Simulation summary

r2SCAN gives antiperovskite MgNi3C a density of 6.51 g/cm³, an energy above competing phases of 53 meV/atom, a cohesive energy of 4.77 eV/atom and a states at Fermi level of 0.96 per eV per atom.
r²SCAN+rVV10 gives Mn3As2 (P-3m1, trigonal) a density of 5.72 g/cm³, an energy above competing phases of 11 meV/atom and a cohesive energy of 3.70 eV/atom.
r2SCAN gives ScPd2Si2 (I4/mmm, tetragonal) a density of 6.52 g/cm³, an energy above competing phases of -4 meV/atom, a cohesive energy of 5.16 eV/atom and a states at Fermi level of 0.51 per eV per atom.
PBE predicts that Heusler Ni2ZrIn (Fm-3m, cubic) has a density of 8.50 g/cm³, an energy above competing phases of -7 meV/atom, a cohesive energy of 4.93 eV/atom and a states at Fermi level of 0.86 per eV per atom.
r2SCAN gives half-Heusler TiPtSn a density of 10.13 g/cm³, an energy above competing phases of -257 meV/atom and a cohesive energy of 5.45 eV/atom.
r2SCAN gives Tl2Nb3Se6 (R32, rhombohedral) a density of 7.12 g/cm³, a cohesive energy of 4.45 eV/atom and a states at Fermi level of 0.33 per eV per atom.
r2SCAN predicts that CoCr4VS8 (P2/m, monoclinic) has a density of 4.11 g/cm³, an energy above competing phases of 31 meV/atom and a cohesive energy of 4.37 eV/atom.
r2SCAN gives Rh3PbGe2 (P2_1/c, monoclinic) a density of 10.88 g/cm³, an energy above competing phases of 9 meV/atom, a cohesive energy of 4.93 eV/atom and a states at Fermi level of 0.32 per eV per atom.
optB86b-vdW gives monoclinic AlNbO4 a density of 4.28 g/cm³ and an energy above competing phases of -14 meV/atom.
rev-vdW-DF2 gives CaBiBr2 (P-3m1, trigonal) a density of 4.96 g/cm³ and an energy above competing phases of 31 meV/atom.
r2SCAN predicts that ZnMo2O4 (Fd-3m) has a density of 6.60 g/cm³.
r2SCAN predicts that KNaCrO4 (P-1, triclinic) (spin polarization neglected) has a density of 2.56 g/cm³ and a cohesive energy of 4.47 eV/atom.